DFT results

We ran PBEsol on orthorhombic NiHfSi₃ in No. 65 and found that its conventional cell volume is 291.2 Å³ and its number of atoms in the cell is 20. When Rh18Zn10SnB8 in P4/mbm is calculated with r2SCAN, the conventional cell volume (Z = 2) is 911.7 Å³. When triclinic MoTa₈Tm₇C₁₆ in No. 2 is calculated with r2SCAN, the conventional cell volume is 397.8 Å³ and the number of formula units Z is 1. We ran r2SCAN on CsPd2GeAs in P21/m and found that its conventional cell volume (Z = 2) is 269.0 Å³. We ran PET-OMat-S (machine-learned potential) on monoclinic In₂Sb₂S₃Te₃ in No. 8 and found that its conventional cell volume is 622.6 Å³ and its number of atoms in the cell is 20. We ran r2SCAN on triclinic In₂NaK₅NHS₅ in No. 1 and found that its conventional cell volume is 402.9 Å³ and its number of formula units Z is 1. We ran PET-OMat-S (machine-learned potential) on rhombohedral ordered ZnS₀.₅Se₀.₅ in No. 160 and found that its conventional cell volume (hexagonal axes, 12 atoms) is 262.6 Å³ and its volume per atom is 21.88 Å³. We ran HSE06 on rhombohedral AlCuPdBa in No. 160 and found that its conventional cell volume (hexagonal axes) is 291.7 Å³ and its number of formula units Z is 3. When CdRh2O4 in Fd-3m is calculated with LDA, the conventional cell volume is 656.0 Å³ and the number of atoms in the cell is 56. When tetragonal HgPb₄S₅ in No. 119 is calculated with TPSS, the conventional cell volume (20 atoms) is 692.8 Å³. We ran PET-OMat-S (machine-learned potential) on cubic MoV₂Ti in No. 216 and found that its conventional cell volume (Z = 4) is 235.5 Å³. We ran r2SCAN on trigonal TcCs₂F₆ in No. 164 and found that its conventional cell volume is 167.0 Å³ and its number of formula units Z is 1. When Na2SnAs2 in P-3m1 is calculated with PBEsol, the conventional cell volume is 120.4 Å³, the number of formula units Z is 1 and the volume per atom is 24.08 Å³. When monoclinic V₄Mn₃CaO₁₂ in No. 12 is calculated with r2SCAN+U, the conventional cell volume is 406.0 Å³ and the number of formula units Z is 2. We ran PBEsol on trigonal BiIn₅Au₂Ni₂ in No. 156 (remark: doubtful: it relaxed to a cell whose proportions differ from the given one's by over 8%) and found that its conventional cell volume is 206.4 Å³, its number of formula units Z is 1 and its volume per atom is 20.64 Å³. We ran r2SCAN0 on cubic RhSb₃ in No. 204 and found that its conventional cell volume (Z = 8) is 783.7 Å³ and its volume per atom is 24.49 Å³. When GaP is calculated with AM05, the conventional cell volume is 161.1 Å³ and the number of atoms in the cell is 8. When orthorhombic Ir₂CaBaGe₆ in No. 38 is calculated with HSEsol+SOC, the conventional cell volume is 395.1 Å³ and the number of atoms in the cell is 20. When C15 Rh₂Sr is calculated with r2SCAN+SOC, the conventional cell volume is 455.2 Å³, the number of atoms in the cell is 24 and the volume per atom is 18.97 Å³. When trigonal NiWP₈ in No. 163 is calculated with r2SCAN, the conventional cell volume is 294.4 Å³ and the number of atoms in the cell is 20. We ran SevenNet-0 (machine-learned potential) on La2InGe in Fm-3m and found that its conventional cell volume (16 atoms) is 468.6 Å³. We ran r2SCAN on tetragonal SnO₂ in No. 122 and found that its conventional cell volume is 269.2 Å³ and its number of atoms in the cell is 12. When body-centered tetragonal ZnO is calculated with rigid-ion Morse (force field), the conventional cell volume (Z = 4) is 97.17 Å³. When LiGaO2 in P41212 is calculated with PBEsol, the conventional cell volume is 179.2 Å³ and the number of atoms in the cell is 16. When tetragonal ZnRu₅V₄ in No. 123 is calculated with r2SCAN, the conventional cell volume (10 atoms) is 133.8 Å³. When tetragonal SnNi₂ in No. 129 is calculated with r2SCAN, the conventional cell volume is 85.20 Å³ and the number of formula units Z is 2. When rhombohedral Sc₂MgGeO₆ in No. 146 is calculated with PBEsol, the conventional cell volume (hexagonal axes) is 317.7 Å³, the number of formula units Z is 3 and the volume per atom is 10.59 Å³. We ran PBEsol on rhombohedral ZnBaF₄ in No. 166 and found that its conventional cell volume (hexagonal axes) is 268.4 Å³, its number of formula units Z is 3 and its volume per atom is 14.91 Å³. When cubic ZrLuF₆ in No. 225 is calculated with SevenNet-0 (machine-learned potential), the conventional cell volume (32 atoms) is 621.7 Å³. We ran r2SCAN on AlB3C3 in C2/m and found that its conventional cell volume (28 atoms) is 248.4 Å³. We ran r2SCAN on cubic Sn₂Co in No. 225 and found that its conventional cell volume is 232.0 Å³, its number of atoms in the cell is 12 and its volume per atom is 19.33 Å³. When tetragonal InCoTiHf in No. 99 is calculated with PET-OMat-S (machine-learned potential), the conventional cell volume is 69.91 Å³ and the number of atoms in the cell is 4.